Calculated properties

* TiNiSi-type MnNiSi, (101)-oriented surface, slab: large: RPBE adsorption energy of atomic carbon at the GGA-RPBE level 2.40 eV, adsorption energy of atomic oxygen at the GGA-RPBE level -0.22 eV, RPBE adsorption energy difference E_ads(C) − E_ads(O) 2.625 eV